With DFT-HSE06, we obtain for monoclinic FeCaSi2O6 [C2/c, no. 15] (remark: of the electrons alone, at long wavelengths) a refractive index of 1.73 and a n_max − n_min of 0.0287. In the lab, it shows a refractive index of 1.73 (hedenbergite, at 589 nm, single value) and a size of the birefringence of 0.027 (hedenbergite, at 589 nm). With r²SCAN, of the electrons alone, at long wavelengths, we obtain for BaCaH4 [P4/nmm] a refractive index of 1.967 and a n_max − n_min of 0.009. Calculations on cubic Ba4NaSb3O12 [Im-3m, no. 229] with HSE06+D3 (remark: of the electrons alone, at long wavelengths) yield a refractive index of 1.95 and a n_max − n_min of 0.000. With HSE06, of the electrons alone, at long wavelengths, we obtain for trigonal magnesium gallium aluminum carbide Mg2GaAl3C4 [P-3m1, no. 164] a refractive index of 2.727 and a n_max − n_min of 0.173. With RPBE, we obtain for trigonal N6H24Sb4S3O12F12 [P3, no. 143] (remark: it relaxed far from the starting structure; of the electrons alone, at long wavelengths) a refractive index of 1.52 and a n_max − n_min of 0.0131.